Calculations on NaLi3ZrSe2S2 (space group Cmm2) with r²SCAN+SOC (remark: doubtful) yield a conduction-band effective mass of 1.12 m₀. Calculations on LaCdPS (space group R-3m, no. 166) (shear strain of +1.8% between the [0001] and [1-100] directions) with GGA-PBEsol yield a conduction-band effective mass of 0.18 m₀. With r²SCAN, we obtain for UNF (space group P4/nmm, no. 129) a conduction-band effective mass of 7.10 m₀. Calculations on BiInO3 (space group R3c, no. 161) with r²SCAN yield a conduction-band effective mass of 1.10 m₀. Calculations on NaRa4Bi3O12 (space group Im-3m, no. 229) with r²SCAN yield a conduction-band effective mass of 0.32 m₀. Calculations on GaB2As2Sb (space group P3m1, no. 156) with GGA-PBEsol (remark: doubtful) yield a conduction-band effective mass of 0.16 m₀. Calculations on CsCu3O2 (space group P-3m1, no. 164) with r²SCAN yield a conduction-band effective mass of 1.30 m₀. Calculations on RbAlTe2 (space group I4/mcm, no. 140) with GGA-PBEsol yield a conduction-band effective mass of 0.34 m₀. Calculations on Ba2EuAlO5 (space group P21) with r²SCAN yield a conduction-band effective mass of 8.40 m₀. Calculations on MnPS3 (space group P-31m, no. 162) with r²SCAN+rVV10 yield a conduction-band effective mass of 1.20 m₀. Calculations on Bi2Te3 (space group R-3c, no. 167) with r²SCAN+rVV10 yield a conduction-band effective mass of 0.18 m₀. In experiments on Bi2Te3 (tetradymite, R-3m), the electron mass is 0.58 m_e (density-of-states). Calculations on CsNdP4O12 (space group P21, no. 4) with r²SCAN yield a conduction-band effective mass of 0.57 m₀.